Computed values

Ga₂TeSe₂ in No. 109 | DFT (PBE) | volume of the conventional unit cell 609.2 Å³ | number of atoms in the cell 20